Crystal	Space group	System	Theory	Remark	Result
Cu3Au2Zn4	#12	-	r2SCAN	-	intraband plasma frequency 8.39 eV; square root of the mean-square Fermi velocity 11.9 ×10⁵ m/s; resistivity–mean free path product (ρλ) 8.54 ×10⁻¹⁶ Ω m²; ωp,min 7.80 eV; largest principal plasma frequency 9.27 eV; ρλ along the most favorable axis 7.24 ×10⁻¹⁶ Ω m²
ordered HfSe0.75S0.25	#5	-	PET-OMat-S (machine-learned potential)	-	bulk modulus B0 138 GPa
Sr2Au3Sn4Bi	#115	-	r2SCAN	-	⟨q_Bader⟩(Sr) 1.45 e; ⟨q_Bader⟩(Au) -1.10 e; ⟨q_Bader⟩(Sn) 0.14 e; ⟨q_Bader⟩(Bi) -0.16 e
TiSn2O4	#135	-	r2SCAN	-	average volume of titanium atoms by Bader partitioning 6.9 Å3; average volume of tin atoms by Bader partitioning 23.2 Å3; average volume of oxygen atoms by Bader partitioning 13.6 Å3
PbErCuSe3	Pnma	-	r2SCAN	-	rms vibrational amplitude of Cu in the a direction at 298 K 0.119 Å; b-axis RMS displacement of Cu at 298 K 0.133 Å; rms displacement of Cu along c at 298 K 0.138 Å; rms vibrational amplitude of Se in the a direction at 298 K 0.102 Å; b-axis RMS displacement of Se at 298 K 0.095 Å; rms displacement of Se along c at 298 K 0.102 Å
ordered SnSe0.5S0.5	#160	-	r2SCAN+rVV10	-	bulk modulus B0 38 GPa
Ca2Si3GeO10	P-1	-	PBEsol	-	bulk modulus B0 155 GPa
TiNi2In2	#164	-	r2SCAN, from the Fermi surface	-	⟨ωp⟩ 2.33 eV
Li2Tl2NpTe4	#12	-	r2SCAN+rVV10	-	VB1–VB2 splitting in the spin channel of the VBM 0.04 eV
Sr4WSnO8	P4/mmm	+4.5% uniaxial strain along [100], other dimensions held	r2SCAN	-	electronic DOS in a window of about ±0.4 eV centered on the Fermi energy 0.229 states/eV per atom; strain energy 21.36 meV per atom; σ_uniaxial (tensile > 0) 9.724 GPa
NiPtAl2	#123	-	HSE06	-	electronic DOS in a window of about ±0.2 eV centered on the Fermi energy 0.321 states/eV per atom; mean Fermi speed 8.561 10⁵ m/s
Ba2SrO3	#70	-	HSE06	-	calculated E_gap 3.67 eV
Mg2GaSbN4	#7	-	HSE06	-	heat of formation -0.45 eV/atom
Ba2Mg3Bi4	#64	-	HSE06	-	calculated band gap including spin-orbit coupling 0.00 eV
LaMgMnGe2	I-4m2	-	r2SCAN	-	average imaginary part of the interband relative permittivity (800–2500 nm) 25
NaGeNbO5	#14	-	r2SCAN	-	ε∞ 3.78; ε_ion 11.3; refr. index 1.94; birefringence δ 0.099; optical reflectivity at photon energies below Eg 0.103; electronic polarizability volume 11.8 Å³ per formula unit
Ba2ZnIn3	#8	-	r2SCAN+rVV10, for the best-conducting or the mean polarisation	above a zero of ε1 at 0.66 eV that is too damped to count	energy of the lowest-lying plasmon mode for the most conducting or the mean polarization 10.34 eV
Ca2VI6	#162	-	r2SCAN+D3(BJ)	-	atomic volume 37.9 Å^3/atom
KAtF2	#166	-	r2SCAN shifted to the HSE06 gap + SOC	-	refractive index extrapolated to infinite wavelength 1.66; ε∞ 2.75; index of refraction at 589 nm 1.72; Δn(λ → ∞) 0.106; birefringence value (Δn) at λ = 589 nm 0.073; direct-transition absorption onset at α = 1 × 10⁴ cm⁻¹ 2.41 eV
AgInSnS4	#74	-	r2SCAN	-	G-modulus 24 GPa; modulus of elasticity 65 GPa
MgNiIrSn	#119	-	r2SCAN	-	hyperbolic bandwidth 0.00 eV; average imaginary part of the interband relative permittivity (800–2500 nm) 26
Ba2MgPd2	C2/m	-	r2SCAN	-	worst-axis resistivity scaling figure of merit ρ0 × λ 37.2 ×10⁻¹⁶ Ω m²
Au2InGa	P21/m	-	r2SCAN	-	5d orbital population per Au atom (occupied states) 9.6; occupied Au 5d band centre relative to EF -5.10 eV; 5s orbital population per In atom (occupied states) 1.3; occupied In 5s band centre relative to EF -5.23 eV; 5p orbital population per In atom (occupied states) 2.0; occupied In 5p band centre relative to EF -3.82 eV
MgAu2In	#6	-	r2SCAN	-	principal component of the electric field gradient at the magnesium site 0.17 ×10²¹ V/m²; EFG asymmetry parameter η at the Mg site 0.80; Mg quadrupolar coupling magnitude 0.800 MHz; highest NQR transition frequency for Mg 0.219 MHz; principal component of the electric field gradient at the indium site 6.55 ×10²¹ V/m²; EFG asymmetry parameter η at the In site 0.03